Crystal & Space group & Case & Functional & Maximum electron drift velocity [10⁷ cm/s] & Applied field needed to bring electrons to 90% of their highest drift velocity [kV/cm] & Electron peak-velocity field [kV/cm] & Drop in electron drift velocity from its peak to its value at twice the peak field [%] & Electron drift velocity v$_d$ at E = 100 kV/cm [10⁷ cm/s] & Ensemble-averaged electron energy at a field strength of 100 kV/cm [eV] \\
\hline
LiHgGaTe3 & C2221 & bands: hse06, direction: fastest, kelvin: 300, field: 100, length: 50 & ensemble Monte Carlo (on r2SCAN's valleys corrected by HSE06) & 0.98 & 14 & 19 & 30 & 0.47 & 0.507 \\